Task: estimate the PBEsol result for 4H-Si (space group P63/mmc).
Answer: unit cell volume 160.4 Å³, number of atoms in the cell 8 and volume per atom 20.05 Å³

Q: What does HSEsol give for Sn7Be16RhGe8As32 (space group P2)?
A: The unit cell volume (Z = 1) is 1293 Å³ and the volume per atom is 20.20 Å³.

Q: What does MACE-MPA-0 (machine-learned potential) give for SnGeSi (space group Cm)?
A: The unit cell volume (12 atoms) is 309.5 Å³.

Task: estimate the PBE result for AcO (space group Fm-3m).
Answer: unit cell volume (Z = 4) 155.9 Å³ and volume per atom 19.49 Å³

Q: What does PBEsol give for TaScO4 (space group Pc)?
A: The unit cell volume (12 atoms) is 128.5 Å³.

Task: estimate the PBE result for AgCuAu2Na12O8 (space group Amm2).
Answer: unit cell volume 878.9 Å³, number of atoms in the cell 48 and volume per atom 18.31 Å³

Q: What does AM05 give for zinc-blende HgSe (space group F-43m)?
A: The unit cell volume is 237.1 Å³ and the number of formula units Z is 4.

Q: What does r²SCAN+SOC give for Sc9Bi3CN2 (space group P-3m1)?
A: The unit cell volume is 274.9 Å³, the number of formula units Z is 1 and the volume per atom is 18.33 Å³.

Q: What does LDA give for InGeS3 (space group P-31m)?
A: The unit cell volume is 213.4 Å³ and the number of atoms in the cell is 10.

Q: What does r2SCAN give for Mn2GeO6 (space group P21)?
A: The unit cell volume (Z = 2) is 166.3 Å³.

Task: estimate the TPSS result for half-Heusler SnCuMg.
Answer: unit cell volume (12 atoms) 237.5 Å³ and volume per atom 19.79 Å³

Task: estimate the PBEsol result for Nb3N2 (space group R-3c).
Answer: unit cell volume (hexagonal axes) 365.4 Å³, number of atoms in the cell 30 and volume per atom 12.18 Å³

Q: What does r2SCAN give for orthorhombic YLaO3 (space group Pnma)?
A: The unit cell volume is 305.5 Å³, the number of atoms in the cell is 20 and the volume per atom is 15.28 Å³.

Task: estimate the r2SCAN result for Suzuki-type Li6MgBr8 (space group Fm-3m).
Answer: unit cell volume 1324 Å³, number of atoms in the cell 60 and volume per atom 22.06 Å³

Q: What does r²SCAN+rVV10 give for ZrBr (space group P-6m2)?
A: The unit cell volume is 196.6 Å³ and the number of formula units Z is 4.

Q: What does MACE-MPA-0 (machine-learned potential) give for TiWSi4 (space group Cmmm)?
A: The unit cell volume (Z = 2) is 161.2 Å³.